First-principles data

crystal	space group	case	functional	remark	result
Ga2S3 (digallium trisulfide)	I4_1md, #109	temp. 600 K	r2SCAN+rVV10	-	lattice thermal conductivity 2.4 W/mK; κ_lat without phonon-isotope scattering 2.4 W/mK; phonon thermal conductivity for a grain size of 100 nm 1.5 W/mK; thermal diffusivity α (lattice only) 1.4 mm²/s; CV per unit volume 1.68 MJ/(m³ K); heat-capacity-weighted anharmonic phonon linewidth as a percentage of frequency 3.7
In2ZrBr4Cl2	C2/m, #12	-	r2SCAN+rVV10	-	average Bader charge of In 0.80 e; average Bader charge of Zr 2.32 e; average Bader charge of Br -0.64 e; average Bader charge of Cl -0.69 e
In3Pb	Pm-3m, #221	-	PET-OMat-S (machine-learned potential)	-	elastic stiffness coefficient c11 27.95 GPa; elastic stiffness coefficient c12 35.25 GPa; elastic stiffness coefficient c44 0.21 GPa
CrB-type scandium monosilicide	-	+3% (100) biaxial strain, out-of-plane dimension fixed	WC	-	D(E) averaged from about 0.2 eV below to about 0.2 eV above EF 0.576 states/eV per atom; mean Fermi velocity ⟨vF⟩ 4.010 10⁵ m/s; strain energy 24.86 meV atom⁻¹; average in-plane stress (σxx + σyy)/2 (tensile > 0) 6.868 GPa
Rh2SnSb	Pmc2_1, #26	-	r²SCAN	-	volume per atom 19 Å³/atom
Li2SrS2	Pnma, #62	-	HSE06+D3	-	calculated band gap 3.8 eV
Rb2In2TeS3	C2/c, #15	-	Meep, on r2SCAN+rVV10 with the gap of HSE06	-	WGP ER (λ = 193 nm) 30.7 dB; wire-grid transmittance T at λ = 193 nm 27 %
K2HgSe	Fm-3m, #225	-	r2SCAN+rVV10	-	bulk modulus K 22 GPa
Pt7Ni	Fm-3m, #225	-3% uniaxial strain parallel to [111]	HSEsol	doubtful	volume per atom 14 Å³/atom
Al8As3Sb5	Pm, #6	Bi_Sb (site 2 of 4), on 1 of 20 sublattice sites	N12-SX	-	calculated maximum bandgap in the neighbourhood of the Fermi energy 1.401 eV; calculated energy of the lowest unoccupied state relative to the highest occupied state 1.401 eV
Dy3Au3Sb4	I-43d, #220	-	r²SCAN	-	average self-force constant of Dy 82 N/m; average self-force constant of Au 113 N/m; average self-force constant of Sb 116 N/m
Mg2GeSiN4	I-4, #82	-	r²SCAN	doubtful	harmonic average of the effective mass of holes over crystal directions 1.416 m0
Mg4SnN4	P-1, #2	-	r²SCAN	-	hole mass mh at 3 degrees from [110] 0.48 m0; hole mass mh at 14 degrees from [10−1] 3.4 m0; hole mass mh at 30 degrees from [1−10] 3.6 m0
Rb2TiTeO6	R3, #146	temp. 600 K	r²SCAN	-	median mean free path of heat-carrying phonons 10 nm; median group velocity of heat-carrying phonons 2.7 km/s; median phonon lifetime (heat-carrying modes) 3.7 ps
ZrNb5C6	C2/m, #12	-	r2SCAN+DMFT at 600 K with a fixed double counting	-	percentage of magnetic-ion-derived states at the poorer edge of the DMFT gap Eg, reported as 0 if Eg is zero or set by a wide band 0.00 %
La8IrPt5	I-4, #82	-	r²SCAN	-	mass per unit volume 9.95 g/cm³